Q: What does r2SCAN and r2SCAN+rVV10 give for SrAg<sub>2</sub>SnSeS<sub>3</sub> (P1) (remark: signs depend on the cell's orientation)?
A: The linear electro-optic coefficient r<sub>21</sub> is -1.39 pm/V, the linear electro-optic coefficient r<sub>31</sub> is -1.23 pm/V, the linear electro-optic coefficient r<sub>13</sub> is 0.51 pm/V, the linear electro-optic coefficient r<sub>42</sub> is -0.51 pm/V, the linear electro-optic coefficient r<sub>41</sub> is 0.34 pm/V and the linear electro-optic coefficient r<sub>23</sub> is -0.20 pm/V.

Q: What does r2SCAN and r2SCAN+rVV10 give for CdBeTe<sub>2</sub> (Cm) (remark: signs depend on the cell's orientation)?
A: The linear electro-optic coefficient r<sub>11</sub> is -2.69 pm/V, the linear electro-optic coefficient r<sub>42</sub> is 2.38 pm/V, the linear electro-optic coefficient r<sub>31</sub> is 1.77 pm/V, the linear electro-optic coefficient r<sub>33</sub> is -1.67 pm/V, the linear electro-optic coefficient r<sub>53</sub> is 1.53 pm/V and the linear electro-optic coefficient r<sub>23</sub> is 1.35 pm/V.

Q: What does r²SCAN give for TaRuSb (F-43m) (remark: signs depend on the cell's orientation)?
A: The linear electro-optic coefficient r<sub>41</sub> is -1.53 pm/V.

Task: estimate the r2SCAN and r2SCAN+rVV10 result for AsTeSe<sub>2</sub> (P1) (remark: signs depend on the cell's orientation).
Answer: linear electro-optic coefficient r<sub>43</sub> 1.22 pm/V, linear electro-optic coefficient r<sub>31</sub> -1.21 pm/V, linear electro-optic coefficient r<sub>63</sub> -0.95 pm/V, linear electro-optic coefficient r<sub>32</sub> 0.80 pm/V, linear electro-optic coefficient r<sub>33</sub> 0.49 pm/V and linear electro-optic coefficient r<sub>41</sub> -0.44 pm/V

Task: estimate the r²SCAN result for Li2VO2(PO4) (Pna21) (remark: signs depend on the cell's orientation).
Answer: linear electro-optic coefficient r<sub>42</sub> 2.37 pm/V, linear electro-optic coefficient r<sub>23</sub> 2.09 pm/V, linear electro-optic coefficient r<sub>13</sub> -1.78 pm/V, linear electro-optic coefficient r<sub>51</sub> -1.71 pm/V and linear electro-optic coefficient r<sub>33</sub> 0.96 pm/V

Task: estimate the r²SCAN result for Cu2ZnSiTeS3 (Cm) (remark: signs depend on the cell's orientation).
Answer: linear electro-optic coefficient r<sub>51</sub> -2.02 pm/V, linear electro-optic coefficient r<sub>13</sub> -1.60 pm/V, linear electro-optic coefficient r<sub>53</sub> -1.02 pm/V, linear electro-optic coefficient r<sub>33</sub> -1.00 pm/V, linear electro-optic coefficient r<sub>31</sub> -0.91 pm/V and linear electro-optic coefficient r<sub>11</sub> -0.58 pm/V

Task: estimate the r²SCAN result for SrCa2(TeO3)3 (P21) (remark: signs depend on the cell's orientation).
Answer: linear electro-optic coefficient r<sub>32</sub> -3.00 pm/V, linear electro-optic coefficient r<sub>22</sub> -1.70 pm/V, linear electro-optic coefficient r<sub>43</sub> -1.59 pm/V, linear electro-optic coefficient r<sub>63</sub> 1.09 pm/V, linear electro-optic coefficient r<sub>52</sub> 0.67 pm/V and linear electro-optic coefficient r<sub>61</sub> -0.61 pm/V

Task: estimate the r2SCAN and r2SCAN+rVV10 result for WSe<sub>2</sub> (P-6m2) (remark: signs depend on the cell's orientation).
Answer: linear electro-optic coefficient r<sub>22</sub> -0.15 pm/V

Q: What does r2SCAN and r2SCAN+rVV10 give for In2Te3 (Cc) (remark: signs depend on the cell's orientation)?
A: The linear electro-optic coefficient r<sub>21</sub> is 2.38 pm/V, the linear electro-optic coefficient r<sub>62</sub> is 1.79 pm/V, the linear electro-optic coefficient r<sub>42</sub> is -1.47 pm/V and the linear electro-optic coefficient r<sub>31</sub> is -0.87 pm/V.

Q: What does r²SCAN give for BeCN<sub>2</sub> (I-4m2) (remark: signs depend on the cell's orientation)?
A: The linear electro-optic coefficient r<sub>13</sub> is 0.37 pm/V and the linear electro-optic coefficient r<sub>51</sub> is -0.36 pm/V.

Task: estimate the r2SCAN and r2SCAN+rVV10 result for MgCd<sub>3</sub>S<sub>4</sub> (P-43m) (remark: signs depend on the cell's orientation).
Answer: linear electro-optic coefficient r<sub>41</sub> -2.40 pm/V

Q: What does r²SCAN give for russellite Bi<sub>2</sub>WO<sub>6</sub> (remark: signs depend on the cell's orientation)?
A: The linear electro-optic coefficient r<sub>13</sub> is -9.61 pm/V, the linear electro-optic coefficient r<sub>51</sub> is -9.16 pm/V, the linear electro-optic coefficient r<sub>33</sub> is -8.82 pm/V, the linear electro-optic coefficient r<sub>42</sub> is -5.31 pm/V and the linear electro-optic coefficient r<sub>23</sub> is -4.66 pm/V.

Q: What does r²SCAN give for BaW<sub>2</sub>TeO<sub>9</sub> (P2<sub>1</sub>) (remark: signs depend on the cell's orientation)?
A: The linear electro-optic coefficient r<sub>61</sub> is 0.49 pm/V and the linear electro-optic coefficient r<sub>63</sub> is 0.07 pm/V.

Task: estimate the r²SCAN result for 18H-SiC (remark: signs depend on the cell's orientation).
Answer: linear electro-optic coefficient r<sub>51</sub> 0.28 pm/V, linear electro-optic coefficient r<sub>13</sub> 0.26 pm/V, linear electro-optic coefficient r<sub>33</sub> -0.11 pm/V and linear electro-optic coefficient r<sub>22</sub> 0.00 pm/V

Q: What does r²SCAN give for MgBeO<sub>2</sub> (Pna2<sub>1</sub>) (remark: signs depend on the cell's orientation)?
A: The linear electro-optic coefficient r<sub>33</sub> is 2.24 pm/V, the linear electro-optic coefficient r<sub>51</sub> is -0.98 pm/V, the linear electro-optic coefficient r<sub>13</sub> is -0.96 pm/V, the linear electro-optic coefficient r<sub>23</sub> is -0.95 pm/V and the linear electro-optic coefficient r<sub>42</sub> is -0.65 pm/V.

Task: estimate the r2SCAN and r2SCAN+rVV10 result for BaAu<sub>2</sub>SiSeS<sub>3</sub> (P1) (remark: signs depend on the cell's orientation).
Answer: linear electro-optic coefficient r<sub>31</sub> -6.20 pm/V, linear electro-optic coefficient r<sub>21</sub> 5.48 pm/V, linear electro-optic coefficient r<sub>53</sub> -1.38 pm/V, linear electro-optic coefficient r<sub>62</sub> 1.17 pm/V, linear electro-optic coefficient r<sub>33</sub> 0.56 pm/V and linear electro-optic coefficient r<sub>32</sub> 0.44 pm/V